Computed values

[r2SCAN+rVV10] TlAlCr2O8 [#12]: cell volume V = 345.6 Å³, number of formula units Z = 2
[DFT (PBEsol)] TaCr2Co5 [Cmmm]: cell volume V (16 atoms) = 178.7 Å³
[DFT (r2SCAN)] TiMoRu3Ir3 [#99]: cell volume V (8 atoms) = 113.6 Å³
[DFT (PBE)] AgCuSi [#194]: cell volume V = 91.13 Å³, number of atoms in the cell = 6
[SevenNet-0 (machine-learned potential)] Pb4SnSTe2Se2 [#12]: cell volume V = 624.3 Å³, number of atoms in the cell = 20, volume per atom = 31.22 Å³
[r2SCAN+U] Cu2In2O5 [#33]: cell volume V = 428.8 Å³, number of atoms in the cell = 36
[HSEsol] MoCoRh5In [#47] (remark: doubtful): cell volume V = 111.2 Å³, number of formula units Z = 1, volume per atom = 13.90 Å³
[DFT (PBEsol)] MgInGaSnN4 [Pm]: cell volume V = 108.9 Å³, number of formula units Z = 1
[DFT (PBEsol)] Sc4Au3In [C2/m]: cell volume V (16 atoms) = 313.1 Å³
[r2SCAN+D4] Ba(IO3)2·H2O [#15]: cell volume V = 706.1 Å³, number of formula units Z = 4
[DFT (r2SCAN)] Zr4SiC2P [#187]: cell volume V = 128.4 Å³, number of atoms in the cell = 8, volume per atom = 16.05 Å³
[DFT (PBE)] ZrTa2Nb3N6 [#12] (remark: doubtful: the cell's symmetry or starting geometry may have kept it from a lower structure): cell volume V = 264.5 Å³, number of atoms in the cell = 24
[DFT (r2SCAN)] LaCu5Ga3 [#63]: cell volume V = 582.5 Å³, number of atoms in the cell = 36
[hybrid DFT (HSE06)] Ca2PtGaO6 [#148]: cell volume V (hexagonal axes) = 337.0 Å³, number of atoms in the cell = 30
[DFT (r2SCAN)] ErPdPb [P-62m]: cell volume V = 198.7 Å³, number of atoms in the cell = 9
[PET-OMat-S (machine-learned potential)] PdPtNi6B4 [#38]: cell volume V (Z = 2) = 232.1 Å³
[r2SCAN+U+rVV10] NiScO3 [R3]: cell volume V (hexagonal axes) = 304.2 Å³, number of atoms in the cell = 30
[r2SCAN+rVV10] NaBe2F5 [#150]: cell volume V (Z = 1) = 82.88 Å³
[DFT (r2SCAN)] Zr2ZnGa [P21/m]: cell volume V = 151.9 Å³, number of formula units Z = 2
[MACE-MPA-0 (machine-learned potential)] Mn4Co5Cu3Al4 [#215]: cell volume V = 194.8 Å³, number of atoms in the cell = 16, volume per atom = 12.17 Å³
[DFT (r2SCAN)] Mn3PN4 [#121]: cell volume V (Z = 2) = 173.9 Å³
[DFT (PBEsol)] HfPt [P21/m] (remark: doubtful: it relaxed to a cell whose proportions differ from the given one's by over 8%): cell volume V (Z = 2) = 73.26 Å³
[DFT (r2SCAN)] BaCuP [Pnma]: cell volume V (12 atoms) = 356.9 Å³
[DFT (r2SCAN)] SnHfO4 [#9]: cell volume V = 700.1 Å³, number of atoms in the cell = 24
[DFT (PBEsol)] NiAuSn8 [C222]: cell volume V (20 atoms) = 470.1 Å³
[DFT (PBEsol)] RbTlPdF3Br [#6]: cell volume V (Z = 1) = 155.4 Å³
[r2SCAN+rVV10] CrTe [P4/nmm]: cell volume V = 103.9 Å³, number of formula units Z = 2
[DFT (PBE)] alpha-molybdenum monoboride: cell volume V = 166.2 Å³, number of formula units Z = 8
[DFT (PBE)] MnGaGe [P4/nmm]: cell volume V (6 atoms) = 91.31 Å³
[hybrid DFT (HSE06)] HfMo2TiN2 [#6]: cell volume V = 75.23 Å³, number of atoms in the cell = 6
[PET-MAD-S 1.6 (machine-learned potential)] Mg3Pt4Al [#139]: cell volume V (Z = 2) = 242.8 Å³
[DFT (PBEsol)] TiCoSi [#62]: cell volume V (12 atoms) = 151.6 Å³